When Rb2LiAlH6 (P-3m1) is calculated with r2SCAN, the shear modulus of elasticity is 14 GPa and the elastic modulus is 33 GPa.